DFT results

LaNaO₄Si (Pnma) was studied in DFT (r2SCAN), where its number of electrons in occupied 2p states per O atom equals 5.0 and its band center ε_2p − E_VBM of occupied O states equals -1.97 eV.

Within r2SCAN+rVV10, Bi₃Se₂Te₂ (C2/m) is found to have a number of electrons in occupied 6s states per Bi atom of 2.0, a barycentre of the filled part of the Bi 6s band referenced to the Fermi energy of -11.49 eV, a number of electrons in occupied 6p states per Bi atom of 2.6, a number of electrons in occupied 5s states per Te atom of 1.9, a barycentre of the filled part of the Te 5s band referenced to the Fermi energy of -11.65 eV and a number of electrons in occupied 5p states per Te atom of 4.3.